Simulation summary

Calculations on rhombohedral ordered Ge$_{0.5}$Si$_{0.5}$C (#160) with PBEsol on HSE06 bands + SOC (remark: doubtful) yield a hole mobility at 300 K (in the basal plane) of 445.8 cm²/(V s), a hole mobility at 300 K (along c) of 50.15 cm²/(V s), a hole mobility at 300 K (in the strained plane, on average) of 248.0 cm²/(V s) and a hole mobility at 300 K (normal to the strained plane) of 445.8 cm²/(V s).

Calculations on rhombohedral MgGeN$_2$ (#166) with PBEsol on HSE06 bands + SOC yield a hole mobility at 300 K (in the basal plane) of 98.42 cm²/(V s), a hole mobility at 300 K (along c) of 18.49 cm²/(V s), a hole mobility at 300 K (in the strained plane, on average) of 98.42 cm²/(V s) and a hole mobility at 300 K (normal to the strained plane) of 18.49 cm²/(V s).

With PBEsol on HSE06 bands + SOC, we obtain for wurtzite BP (remark: doubtful) a hole mobility at 300 K (in the basal plane) of 2109 cm²/(V s), a hole mobility at 300 K (along c) of 1661 cm²/(V s), a hole mobility at 300 K (in the strained plane, on average) of 1885 cm²/(V s) and a hole mobility at 300 K (normal to the strained plane) of 2109 cm²/(V s). Measurements on BP (sphalerite, F-43m) find a hole mobility of 70 cm²/(V s) (300 K, low-temperature form). Measurements on BP (sphalerite, low-temperature, F-43m) find a hole mobility of 70 cm²/(V s) (298 K). Measurements on BP (zincblende, F-43m) find a hole mobility of 500 cm²/(V s) (300 K, heavy holes).